Computed values

r²SCAN gives the (001) surface of GaCrSe3 in Pnma an adsorption energy of H by r2SCAN of 0.72 eV, an adsorption energy of CH3 by r2SCAN of 1.27 eV and an adsorption energy of H less that of CH3 by r2SCAN of -0.55 eV.